Simulation summary

With r2SCAN+rVV10, we obtain for rhombohedral Y3In3HfTe8 [No. 166] a bulk modulus B of 28 GPa.
With PET-MAD-S 1.6 (machine-learned potential), we obtain for orthorhombic Mg5Ag6In [No. 71] a bulk modulus B of 67 GPa.